Calculated properties

rocksalt ZnSe by GGA-PBEsol → unit cell volume (8 atoms) 146.3 Å³
RuSiAsP (Pnma) by GGA-PBEsol → unit cell volume (Z = 4) 255.4 Å³
rhombohedral Ba2ZnSeO6 (R-3m) by r²SCAN → unit cell volume (hexagonal axes) 794.0 Å³, number of formula units Z 6
tetragonal LuBi2O4Cl (P4/mmm) by PBEsol+D3 → unit cell volume (8 atoms) 125.9 Å³